Task: estimate the r2SCAN + spin-orbit coupling result for holes in Cu2In2SiS6 [Cc] (remark: The undoped crystal's own electrons and holes change the coefficient by 10 μV/K or more up to 10¹⁸ per cm³ at 600 K and up to 10¹⁹ at 900 K, and the second set's often at heavier doping and lower temperature too. Those values, of which some even have their sign reversed, hang on the gap, and on giving electrons and holes the same relaxation time. r2SCAN usually makes a gap too narrow. HSE06 gives these bands a gap of 1.69 eV).
Answer: 300 K Seebeck coefficient when doped to 1e+18 carriers per cubic centimeter 605 uV/K, 300 K Seebeck coefficient when doped to 1e+19 carriers per cubic centimeter 409 uV/K, 300 K Seebeck coefficient when doped to 1e+20 carriers per cubic centimeter 229 uV/K and 300 K Seebeck coefficient when doped to 1e+21 carriers per cubic centimeter 100 uV/K

Task: estimate the r2SCAN result for intermetallic La2EuPt3Pb3 [Amm2, orthorhombic].
Answer: Pb 6p projected DOS at the Fermi level (states/eV per Pb atom) 0.31

Task: estimate the r2SCAN result for intermetallic Sc2MgPd9 [P4/mmm, tetragonal].
Answer: unscreened Drude plasma energy 4.58 eV, minimum unscreened plasma energy over polarizations 3.82 eV, energy of the lowest-lying plasmon 8.80 eV, α_s (opaque sample) 42 %, light transmittance τ_v of a 10 nm layer 13 % and hyperbolic spectral bandwidth Δ(ħω) 0.00 eV

Q: What does r2SCAN give for the palladium aluminum germanide Pd8Al2Ge [Immm, orthorhombic]?
A: The ρλ product along the least favorable axis is 17.2 ×10⁻¹⁶ Ω m².

Q: What does HSE06 give for ZnAl2SnN4 [I-42m]?
A: The bulk modulus B_0 is 183 GPa.

Task: estimate the r2SCAN+rVV10 result for C4H14CdCl2N2O5S [P21, monoclinic].
Answer: bulk-to-shear modulus ratio 2.40, longitudinal sound velocity v_L 4.33 km s⁻¹, shear sound velocity 2.24 km s⁻¹, average acoustic velocity 2.51 km s⁻¹, θ_D 349 K and minimal lattice thermal conductivity (k_min) 1.1 W/m-K

Q: What does PET-MAD-S 1.6 (machine-learned potential) give for Al2NP [Pmn21, orthorhombic] (under biaxial strain of +2% in the (001) plane, other dimensions fixed)?
A: The E(ε) − E(0) is 11.90 meV/atom and the mean in-plane stress (negative in compression) is 6.235 GPa.

Q: What does r2SCAN give for intermetallic SmPdHg [P-62m, hexagonal]?
A: The plasma energy is 3.38 eV, the rms Fermi velocity ⟨v_F²⟩^(1/2) is 3.76 ×10⁵ m/s, the product of resistivity and mean free path is 17.6 ×10⁻¹⁶ Ω m², the lowest plasma frequency ω_p is 2.82 eV, the ω_p,max is 4.29 eV and the ρ × λ (best axis) is 11.8 ×10⁻¹⁶ Ω m².